With r2SCAN, from the optical spectrum, we obtain for Tl₂Ho₅Sb₂ (Cmce, No. 64) a plasma energy of the free electrons of 1.48 eV.
Calculations on MnPd2As (Fm-3m) with r2SCAN, from the optical spectrum yield a plasma energy of the free electrons of 5.11 eV.
With r2SCAN+rVV10, from the optical spectrum, we obtain for TaYGe (P4/nmm, No. 129) (wavelength: 800, thickness: 10) a plasma energy of the free electrons of 3.71 eV.
With r2SCAN, from the optical spectrum, we obtain for La₄AsS₃ (I4/mmm, No. 139) a plasma energy of the free electrons of 4.89 eV.
With r2SCAN, from the optical spectrum, we obtain for Ta₁₂K₃O₃₁ (Pm, No. 6) a plasma energy of the free electrons of 1.19 eV.
Calculations on Zn₂MgBi₃O₈ (P-1, No. 2) with r2SCAN, from the optical spectrum yield a plasma energy of the free electrons of 1.32 eV.
Calculations on Y3Zr2N4 (P-3m1) (wavelength: 633, thickness: 10) with PBEsol, from the optical spectrum yield a plasma energy of the free electrons of 2.86 eV.
Calculations on NbZr₃C₄ (R-3m, No. 166) with r2SCAN, from the optical spectrum yield a plasma energy of the free electrons of 4.22 eV.
With r2SCAN, from the optical spectrum, we obtain for Hf3Zn3C (Fd-3m) a plasma energy of the free electrons of 1.93 eV.
Calculations on full-Heusler Ni2HfSn (Fm-3m) with r2SCAN, from the optical spectrum yield a plasma energy of the free electrons of 4.14 eV.
With r2SCAN+rVV10, from the optical spectrum, we obtain for PtBi₄Pb₃Ba₈O₂₄ (R-3, No. 148) (wavelength: 555, thickness: 200) a plasma energy of the free electrons of 1.56 eV.
With r2SCAN+rVV10, from the optical spectrum, we obtain for TiScN₂ (R-3m, No. 166) a plasma energy of the free electrons of 5.78 eV.
Calculations on TaGeSi (P3₂12, No. 153) with r2SCAN, from the optical spectrum yield a plasma energy of the free electrons of 3.66 eV.
With r2SCAN, from the optical spectrum, we obtain for Hf₈C₄N₃ (C2/m, No. 12) a plasma energy of the free electrons of 3.77 eV.
With r2SCAN, from the optical spectrum, we obtain for NiCo₃ (Pm-3m, No. 221) a plasma energy of the free electrons of 7.22 eV.
With r2SCAN, from the optical spectrum, we obtain for Ag₃O (P-31m, No. 162) a plasma energy of the free electrons of 1.76 eV.
With r2SCAN, from the optical spectrum, we obtain for Zr2Al3 (Fdd2) a plasma energy of the free electrons of 3.17 eV.
With r2SCAN+rVV10, from the optical spectrum, we obtain for PtIr₇ (Fm-3m, No. 225) a plasma energy of the free electrons of 9.36 eV.